[r²SCAN] 2H delafossite CuO2Y: average linear thermal expansion coefficient at room temperature = 2.5 ppm/K, mean coefficient of linear thermal expansion from 300 to 1000 K = 3.7 ppm/K, mean linear CTE at room temperature (full QHA) = 2.6 ppm/K, average Gruneisen parameter at room temperature = 0.42, isochoric temperature derivative of pressure at room temperature = 0.92 MPa/K, ZPE-induced relative change in equilibrium volume = 0.55 % of volume
[r2SCAN+rVV10] ordered In0.75Al0.25Sb (P-43m): average linear thermal expansion coefficient at room temperature = 5.1 ppm/K, mean coefficient of linear thermal expansion from 300 to 1000 K = 5.5 ppm/K, mean linear CTE at room temperature (full QHA) = 5.3 ppm/K, average Gruneisen parameter at room temperature = 0.62, isochoric temperature derivative of pressure at room temperature = 0.74 MPa/K, ZPE-induced relative change in equilibrium volume = 0.29 % of volume
[r²SCAN] LaN5Si3 (P212121): average linear thermal expansion coefficient at room temperature = 4.1 ppm/K, mean coefficient of linear thermal expansion from 300 to 1000 K = 5.4 ppm/K, mean linear CTE at room temperature (full QHA) = 4.1 ppm/K, average Gruneisen parameter at room temperature = 1.00, isochoric temperature derivative of pressure at room temperature = 2.1 MPa/K, ZPE-induced relative change in equilibrium volume = 0.67 % of volume
[r2SCAN+rVV10] SnS2 (R-3m): average linear thermal expansion coefficient at room temperature = 11.2 ppm/K, mean coefficient of linear thermal expansion from 300 to 1000 K = 11.8 ppm/K, mean linear CTE at room temperature (full QHA) = 12.4 ppm/K, average Gruneisen parameter at room temperature = 0.50, isochoric temperature derivative of pressure at room temperature = 0.81 MPa/K, ZPE-induced relative change in equilibrium volume = 0.44 % of volume
[r2SCAN+rVV10] CdI2-type HfTe2: average linear thermal expansion coefficient at room temperature = 14.4 ppm/K, mean coefficient of linear thermal expansion from 300 to 1000 K = 14.2 ppm/K, mean linear CTE at room temperature (full QHA) = 16.0 ppm/K, electronic thermal expansion coefficient αel = -0.4 ppm/K, average Gruneisen parameter at room temperature = 0.80, isochoric temperature derivative of pressure at room temperature = 1.0 MPa/K